Computed values

crystal  symmetry  method  remark  result
Ag3 F22 W3  P4/m, tetragonal  r2SCAN+U  the magnetic order is undecided  max. atomic moment 0.48 μ_B; spontaneous magnetization 0.00 T; FM stabilisation energy against the most favourable competing order -0.7 meV per magnetic atom
B2 Fe2 Sc1  I4/mmm, tetragonal  DFT (PBE)  -  max. atomic moment 1.52 μ_B; spontaneous magnetization 0.67 T; abs(P(EF)) 1 %; FM stabilisation energy against the most favourable competing order 4 meV per magnetic atom
Cl6 Gd1 Li3  C2, monoclinic  r2SCAN+rVV10  the magnetic order is undecided  max. atomic moment 6.94 μ_B; spontaneous magnetization 0.37 T; FM stabilisation energy against the most favourable competing order 0.0 meV per magnetic atom
Li2 Mn1 Ni3 O8  R-3m, rhombohedral  r2SCAN meta-GGA  -  max. atomic moment 2.48 μ_B; spontaneous magnetization 0.26 T; abs(P(EF)) 64 %; FM stabilisation energy against the most favourable competing order -18 meV per magnetic atom